DFT results

Q: What does r2SCAN+rVV10 give for MnRuNiGa (#119)?
A: The unit cell volume is 101.1 Å³ and the number of formula units Z is 2.

Q: What does DFT (LDA) give for Al2AsP (#11)?
A: The unit cell volume is 174.4 Å³ and the number of formula units Z is 2.

Q: What does EAM (force field) give for Ta2W3Ti2 (#166)?
A: The unit cell volume (hexagonal axes) is 354.8 Å³ and the number of atoms in the cell is 21.

Q: What does HISS+SOC give for BaZrAg (P4/nmm)?
A: The unit cell volume (Z = 2) is 191.1 Å³.